Crystal, Symmetry, Functional, Spectrally averaged (400–700 nm) volume-normalised absorption of a small nanosphere in water [μm² per μm³]
TiNb3S6, P6322, DFT (r2SCAN), 10.7